Within r2SCAN meta-GGA, GaPtMgSc (F-43m, cubic) is found to have a spectral reflectance R(λ) at 450 nm of 35 %, a spectral reflectance R(λ) at 550 nm of 41 %, a spectral reflectance R(λ) at 633 nm of 52 % and a spectral reflectance R(λ) at 650 nm of 55 %. V_O in TiGeO4 (P21/c, monoclinic) (4e (0.35, 0.7, 0.66)) was studied in HSE06 hybrid DFT (remark: further charges may be stable), where its ε(+/2+) − Ev equals 3.04 eV, its Ec − ε(+/2+) equals 0.19 eV, its ε(0/+) − Ev equals 3.04 eV and its Ec − ε(0/+) equals 0.18 eV. Al3CoO6 (R-3, rhombohedral) was studied in r2SCAN meta-GGA, where its bulk modulus equals 260 GPa. Sn2BaS3 (C2/c, monoclinic) was studied in DFT (PBEsol), where its lowest zone-center optical phonon frequency (negative if imaginary) equals 33.03 cm-1, its average ε∞ equals 7.527, its orientation-averaged phonon thermal conductivity at 300 K equals 1.067 W/mK, its average lattice thermal conductivity of the isotopically pure crystal at 300 K equals 1.072 W/mK and its long-wavelength refractive index n∞ averaged over polarisation directions equals 2.743. LiAs3O8 (C2/c, monoclinic) (start: r²SCAN) was studied in G0W0@r²SCAN, where its min. Eg^dir (G0W0, r2SCAN start) equals 3.92 eV and its lowest direct bandgap relative to the fundamental bandgap (one-shot GW from r2SCAN) equals 0.00 eV. Within r²SCAN+rVV10, TlSrSeCl (R3m) is found to have a splitting of the top two valence bands of 0.37 eV. Within r²SCAN+DMFT at 600 K with a fixed double counting, Ti5Sc3Mg4S16 (R-3m, rhombohedral) (double counting: fixed, bands: r2scan, kelvin: 600) is found to have a magnetic-ion contribution to the states at the poorer edge of the DMFT gap (0 if there is no gap or a wide band sets it) of 0.00 %. KBPO4F (Cc, monoclinic) was studied in r2SCAN meta-GGA, where its Pugh's ratio B/G equals 1.40, its compressional wave velocity equals 5.50 km s⁻¹, its transverse sound velocity equals 3.32 km s⁻¹, its average sound velocity equals 3.67 km s⁻¹, its Debye temperature θD equals 467 K and its κL,min equals 1.2 W/mK.